## YAgCuIn in F-43m, (110) surface, 9.5 Å film
GGA-PBEsol results
mean density of states in a window of roughly ±0.2 eV centred on EF: 0.577 states/eV per atom

## NiAs-type PtSn in P63/mmc, (11-20)-plane biaxial strain: +1.6%, cell clamped out of plane
LDA results
mean density of states in a window of roughly ±0.2 eV centred on EF: 0.408 states/eV per atom
average electron speed at the Fermi level: 8.916 10⁵ m/s

## LiTiPb2O6 in R3
HSE06 results
mean density of states in a window of roughly ±0.2 eV centred on EF: 0.184 states/eV per atom

## AlB2 in P6/mmm, +3% uniaxial strain along [11-20], other dimensions held
WC results
mean density of states in a window of roughly ±0.2 eV centred on EF: 0.124 states/eV per atom

## YAu3B2 in P6/mmm
HSE06 results
mean density of states in a window of roughly ±0.2 eV centred on EF: 0.458 states/eV per atom

## rhombohedral Bi in R-3m, +0.8% biaxial strain in the (11-20) plane
HSE06 results
mean density of states in a window of roughly ±0.2 eV centred on EF: 0.047 states/eV per atom
strain energy: 0.892 meV per atom
mean in-plane stress σ∥ (positive = tensile): 0.479 GPa

## Hf3SeTe5 in P3m1
HSE06+D3(BJ) results
mean density of states in a window of roughly ±0.2 eV centred on EF: 0.136 states/eV per atom

## Ti2NbSb in P4/mmm, (110) face, d_slab = 12.2 Å
HSE06 results
mean density of states in a window of roughly ±0.2 eV centred on EF: 0.575 states/eV per atom

## MgPt2Ga in Fm-3m
r²SCAN results
mean density of states in a window of roughly ±0.2 eV centred on EF: 0.409 states/eV per atom
average electron speed at the Fermi level: 8.411 10⁵ m/s

## Cr5Fe3 in Cmmm, (010) face, d_slab = 3.9 Å
r2SCAN+rVV10 results
remark: doubtful: the cells may be in different spin or electronic states, so their differences needn't come from the stated change
mean density of states in a window of roughly ±0.2 eV centred on EF: 0.902 states/eV per atom
electron spin polarization in an energy window around EF: -30.77 %
maximum local spin moment: 2.889 Bohr magnetons

## BaCa2Cu2Ga2 in R-3m
r²SCAN results
mean density of states in a window of roughly ±0.2 eV centred on EF: 0.698 states/eV per atom

## WPt7 in Fm-3m
PBEsol+SOC results
remark: doubtful
mean density of states in a window of roughly ±0.2 eV centred on EF: 1.214 states/eV per atom

## Ti2AuNi3Al2 in P-4m2
r2SCAN+rVV10 results
mean density of states in a window of roughly ±0.2 eV centred on EF: 0.751 states/eV per atom

## Pb3SeTe2 in Cmmm
TASK results
mean density of states in a window of roughly ±0.2 eV centred on EF: 0.270 states/eV per atom

## Hg2ZnS2Se in I4mm
GGA-PBEsol results
mean density of states in a window of roughly ±0.2 eV centred on EF: 0.343 states/eV per atom

## GeSiC in P3m1, at 3 GPa
r2SCAN+rVV10 results
mean density of states in a window of roughly ±0.2 eV centred on EF: 0.174 states/eV per atom